First-principles data

r²SCAN run on NbMn6Ge6 [#191] finished: cell volume (13 atoms) = 180.8 Å³, volume per atom = 13.91 Å³
PET-OMAD-S+D3(BJ) (machine-learned potential) run on Hg2SeTe [Pmn21] finished: volume of the unit cell (8 atoms) = 238.4 Å³, volume per atom = 29.81 Å³
r2SCAN+rVV10 run on Nb3PdO8 [#8] finished: volume of the unit cell (Z = 2) = 358.7 Å³, volume per atom = 14.95 Å³
GGA-PBE run on BiAlO3 [#160] finished: unit-cell volume (hexagonal axes, 15 atoms) = 173.1 Å³